With PBEsol, we obtain for hexagonal Y3AlSi5 [P-62m] a unit cell volume of 170.1 Å³, a number of formula units Z of 1 and a volume per atom of 18.90 Å³. Calculations on orthorhombic CdPbSSe [Pmm2] with LAK yield a unit cell volume of 134.6 Å³, a number of formula units Z of 1 and a volume per atom of 33.64 Å³. With PBEsol, we obtain for 2H-GaSb a conventional cell volume (4 atoms) of 113.5 Å³. Calculations on UReB3 [P63/mmc] with r2SCAN yield a unit cell volume of 113.4 Å³ and a number of formula units Z of 2. Calculations on cubic Cu7P [Fm-3m] with PET-MAD-S 1.6 (machine-learned potential) yield a unit cell volume of 372.3 Å³ and a number of formula units Z of 4. Calculations on tetragonal AuAgIn4 [P4/mmm] with r2SCAN yield a unit cell volume of 142.9 Å³ and a number of formula units Z of 1. With r2SCAN, we obtain for hexagonal ThRhAl [P-62m] a volume of the unit cell (Z = 3) of 184.7 Å³. Calculations on orthorhombic HfSnGe2O8 [Cmmm] with PBEsol yield a cell volume of 260.8 Å³ and a number of atoms in the cell of 24.